DFT results

At the DFT-r2SCAN level, the (11-24) facet of W5N6 (#193) shows a specific surface energy of 2.06 J/m2.
At the DFT-r2SCAN level, the (1 1 0) facet of La2Cu2O5 (#55) (top layer a half-occupied layer of O, then La) shows a specific surface energy of 1.24 J/m2.
According to DFT-r2SCAN, the (103) surface of stannite Cu2HgSiTe4 (I-42m) has a specific surface energy of 0.38 J/m2.
According to DFT-r2SCAN, the (1 -1 0) facet of Y3CuO6 (#2) (top layer O, then O and O) has a specific surface energy of 0.96 J/m2.
At the r2SCAN+rVV10 level, the (1 0 0) facet of BaBi3 (#221) (top layer a half-occupied layer of Bi, then BaBi) shows a specific surface energy of 0.58 J/m2.
At the DFT-r2SCAN level, the (010) surface of LaSi5 (C2/m) (ending in LaSi5 over LaSi5) shows a specific surface energy of 1.10 J/m2.
According to DFT-r2SCAN, the (11-20) facet of hexagonal Mn3Ge (#194) has a specific surface energy of 1.47 J/m2.
At the r2SCAN+rVV10 level, the (21-30) facet of wurtzite LiCl shows a specific surface energy of 0.34 J/m2.